{"formula": "Ge2ZrTiO6", "sg": "Pm", "xc": "MACE-MPA-0 (machine-learned potential)", "unit-cell volume [Å³]": 140.7, "number of formula units Z": 1, "volume per atom [Å³]": 14.07}
{"formula": "Ga3AlP4", "sg": "Pmm2", "xc": "PW91", "conventional cell volume [Å³]": 169.2, "number of atoms in the cell": 8, "volume per atom [Å³]": 21.15}
{"formula": "LaNi4Si", "sg": "Cmmm", "xc": "r2SCAN meta-GGA", "volume of the conventional unit cell (Z = 2) [Å³]": 169.6}
{"formula": "HfNb6N7", "sg": "R-3m", "xc": "PET-OMat-S (machine-learned potential)", "volume of the unit cell (hexagonal axes) [Å³]": 468.8, "number of atoms in the cell": 42}
{"formula": "Ta2TiSiC4", "sg": "P3m1", "xc": "r2SCAN meta-GGA", "cell volume V [Å³]": 103.0, "number of atoms in the cell": 8}
{"formula": "RaSi2O5", "sg": "C2/c", "xc": "r2SCAN meta-GGA", "cell volume [Å³]": 1533, "number of formula units Z": 12}
{"formula": "NaCaSbO4", "sg": "P4122", "xc": "r2SCAN meta-GGA", "unit cell volume [Å³]": 402.1, "number of atoms in the cell": 28}
{"formula": "Bi2WO6", "sg": "Cmc2_1", "xc": "r2SCAN meta-GGA", "unit cell volume [Å³]": 491.4, "number of atoms in the cell": 36}
{"formula": "MgMnPN3", "sg": "Cc", "xc": "r2SCAN+rVV10", "unit-cell volume (Z = 4) [Å³]": 261.1, "volume per atom [Å³]": 10.88}
{"formula": "Ba4As2O", "sg": "I4mm", "xc": "DFT (PBEsol)", "cell volume V [Å³]": 444.7, "number of formula units Z": 2}
{"formula": "rhombohedral BiAlO3", "xc": "HSE06 hybrid DFT", "volume of the conventional unit cell (hexagonal axes, Z = 6) [Å³]": 333.0, "volume per atom [Å³]": 11.10}
{"formula": "ScZr2Pd2", "sg": "I4/mmm", "xc": "r2SCAN meta-GGA", "cell volume V [Å³]": 192.4, "number of atoms in the cell": 10}
{"formula": "AgW", "sg": "Pm-3m", "xc": "SevenNet-l3i5 (machine-learned potential)", "cell volume V (2 atoms) [Å³]": 33.99}
{"formula": "Na", "sg": "Im-3m", "xc": "r2SCAN meta-GGA", "unit cell volume [Å³]": 75.32, "number of atoms in the cell": 2}
{"formula": "Sc2Au2CuAg", "sg": "I4/mmm", "xc": "PET-MAD-S 1.6 (machine-learned potential)", "volume of the conventional unit cell (Z = 4) [Å³]": 423.9}
{"formula": "Ge2Sb4SeTe7", "sg": "Pm", "xc": "r2SCAN+rVV10", "volume of the unit cell [Å³]": 429.1, "number of formula units Z": 1}